First-principles data

crystal  symmetry  method  superconducting temperature by isotropic Eliashberg theory [K]
TiCr2  Fd-3m  isotropic Eliashberg theory in r²SCAN  0.0